Computed values

Boltzmann equation in r²SCAN+rVV10, with Zn's mass set to 24.3 gives orthorhombic Mg<sub>2</sub>ZnS<sub>3</sub> [Cmc2<sub>1</sub>] (temperature: 300, mass of: Zn, mass: 24.3) an average lattice thermal conductivity at 300 K (BTE, r2SCAN) with the atomic mass of one element changed of 27.52 W/m·K, a largest eigenvalue of κ<sub>lat</sub> (r2SCAN, phonon BTE, T = 300 K, one element's mass altered) of 28.84 W/m·K, a lattice thermal conductivity along the least conductive direction at 300 K (BTE, r2SCAN, one element's atomic mass modified) of 25.34 W/m·K, a r2SCAN-BTE phonon thermal conductivity anisotropy factor (highest/lowest direction) at 300 K after changing the atomic mass of one element of 1.14, a r2SCAN BTE isotope-pure κ<sub>ph</sub> at T = 300 K, averaged over directions, with one element assigned a different mass of 28.73 W/m·K and a mean relative phonon linewidth at 300 K (BTE, r2SCAN, one element's mass changed) of 0.71 %.

Boltzmann equation in r²SCAN+rVV10, with Se's mass set to 16.7 gives MgBeSe2 [I-42d] (temperature: 300, mass of: Se, mass: 16.7) an average lattice thermal conductivity at 300 K (BTE, r2SCAN) with the atomic mass of one element changed of 20.31 W/m·K, a largest eigenvalue of κ<sub>lat</sub> (r2SCAN, phonon BTE, T = 300 K, one element's mass altered) of 21.23 W/m·K, a lattice thermal conductivity along the least conductive direction at 300 K (BTE, r2SCAN, one element's atomic mass modified) of 18.46 W/m·K, a r2SCAN-BTE phonon thermal conductivity anisotropy factor (highest/lowest direction) at 300 K after changing the atomic mass of one element of 1.15, a r2SCAN BTE isotope-pure κ<sub>ph</sub> at T = 300 K, averaged over directions, with one element assigned a different mass of 21.55 W/m·K and a mean relative phonon linewidth at 300 K (BTE, r2SCAN, one element's mass changed) of 0.62 %.

Boltzmann equation in r²SCAN, with Cu's mass set to 197 gives monoclinic PbCu<sub>2</sub>O<sub>2</sub> [C2/c] (temperature: 300, mass of: Cu, mass: 197.0) an average lattice thermal conductivity at 300 K (BTE, r2SCAN) with the atomic mass of one element changed of 2.46 W/m·K, a largest eigenvalue of κ<sub>lat</sub> (r2SCAN, phonon BTE, T = 300 K, one element's mass altered) of 3.06 W/m·K, a lattice thermal conductivity along the least conductive direction at 300 K (BTE, r2SCAN, one element's atomic mass modified) of 2.08 W/m·K, a r2SCAN-BTE phonon thermal conductivity anisotropy factor (highest/lowest direction) at 300 K after changing the atomic mass of one element of 1.47, a r2SCAN BTE isotope-pure κ<sub>ph</sub> at T = 300 K, averaged over directions, with one element assigned a different mass of 2.48 W/m·K and a mean relative phonon linewidth at 300 K (BTE, r2SCAN, one element's mass changed) of 1.84 %.

Boltzmann equation in r²SCAN, with Al's mass set to 12 predicts that CaAl2O4 [P21/m] (temperature: 300, mass of: Al, mass: 12.0) has an average lattice thermal conductivity at 300 K (BTE, r2SCAN) with the atomic mass of one element changed of 17.49 W/m·K, a largest eigenvalue of κ<sub>lat</sub> (r2SCAN, phonon BTE, T = 300 K, one element's mass altered) of 21.05 W/m·K, a lattice thermal conductivity along the least conductive direction at 300 K (BTE, r2SCAN, one element's atomic mass modified) of 13.09 W/m·K, a r2SCAN-BTE phonon thermal conductivity anisotropy factor (highest/lowest direction) at 300 K after changing the atomic mass of one element of 1.61, a r2SCAN BTE isotope-pure κ<sub>ph</sub> at T = 300 K, averaged over directions, with one element assigned a different mass of 17.70 W/m·K and a mean relative phonon linewidth at 300 K (BTE, r2SCAN, one element's mass changed) of 1.06 %.

Boltzmann equation in r²SCAN+rVV10, with Zn's mass set to 140 gives tetragonal PrZnSbO [P4/nmm] (temperature: 300, mass of: Zn, mass: 140.0) an average lattice thermal conductivity at 300 K (BTE, r2SCAN) with the atomic mass of one element changed of 3.20 W/m·K, a largest eigenvalue of κ<sub>lat</sub> (r2SCAN, phonon BTE, T = 300 K, one element's mass altered) of 3.90 W/m·K, a lattice thermal conductivity along the least conductive direction at 300 K (BTE, r2SCAN, one element's atomic mass modified) of 1.81 W/m·K, a r2SCAN-BTE phonon thermal conductivity anisotropy factor (highest/lowest direction) at 300 K after changing the atomic mass of one element of 2.16, a r2SCAN BTE isotope-pure κ<sub>ph</sub> at T = 300 K, averaged over directions, with one element assigned a different mass of 3.23 W/m·K and a mean relative phonon linewidth at 300 K (BTE, r2SCAN, one element's mass changed) of 4.20 %.

Boltzmann equation in r²SCAN+rVV10, with Sn's mass set to 72.6 predicts that tetragonal CdIn<sub>2</sub>SnAs<sub>4</sub> [I-42m] (temperature: 300, mass of: Sn, mass: 72.6) (remark: without scattering by electrons) has an average lattice thermal conductivity at 300 K (BTE, r2SCAN) with the atomic mass of one element changed of 10.93 W/m·K, a largest eigenvalue of κ<sub>lat</sub> (r2SCAN, phonon BTE, T = 300 K, one element's mass altered) of 11.10 W/m·K, a lattice thermal conductivity along the least conductive direction at 300 K (BTE, r2SCAN, one element's atomic mass modified) of 10.58 W/m·K, a r2SCAN-BTE phonon thermal conductivity anisotropy factor (highest/lowest direction) at 300 K after changing the atomic mass of one element of 1.05, a r2SCAN BTE isotope-pure κ<sub>ph</sub> at T = 300 K, averaged over directions, with one element assigned a different mass of 11.00 W/m·K and a κ<sub>ph</sub>,a (300 K, r2SCAN BTE, modified mass for one atomic species) of 11.10 W/m·K.

Boltzmann equation in r²SCAN+rVV10, with Se's mass set to 127.6 gives monoclinic Cu<sub>2</sub>In<sub>2</sub>Se<sub>3</sub>S [C2] (temperature: 300, mass of: Se, mass: 127.6) an average lattice thermal conductivity at 300 K (BTE, r2SCAN) with the atomic mass of one element changed of 5.54 W/m·K, a largest eigenvalue of κ<sub>lat</sub> (r2SCAN, phonon BTE, T = 300 K, one element's mass altered) of 5.68 W/m·K, a lattice thermal conductivity along the least conductive direction at 300 K (BTE, r2SCAN, one element's atomic mass modified) of 5.37 W/m·K, a r2SCAN-BTE phonon thermal conductivity anisotropy factor (highest/lowest direction) at 300 K after changing the atomic mass of one element of 1.06, a r2SCAN BTE isotope-pure κ<sub>ph</sub> at T = 300 K, averaged over directions, with one element assigned a different mass of 5.61 W/m·K and a mean relative phonon linewidth at 300 K (BTE, r2SCAN, one element's mass changed) of 2.05 %.

Boltzmann equation in r²SCAN+rVV10, with S's mass set to 79 predicts that orthorhombic SiS2 [Ibam] (temperature: 300, mass of: S, mass: 79.0) has an average lattice thermal conductivity at 300 K (BTE, r2SCAN) with the atomic mass of one element changed of 8.63 W/m·K, a largest eigenvalue of κ<sub>lat</sub> (r2SCAN, phonon BTE, T = 300 K, one element's mass altered) of 24.37 W/m·K, a lattice thermal conductivity along the least conductive direction at 300 K (BTE, r2SCAN, one element's atomic mass modified) of 0.72 W/m·K, a r2SCAN-BTE phonon thermal conductivity anisotropy factor (highest/lowest direction) at 300 K after changing the atomic mass of one element of 33.81, a r2SCAN BTE isotope-pure κ<sub>ph</sub> at T = 300 K, averaged over directions, with one element assigned a different mass of 8.87 W/m·K and a mean relative phonon linewidth at 300 K (BTE, r2SCAN, one element's mass changed) of 1.86 %.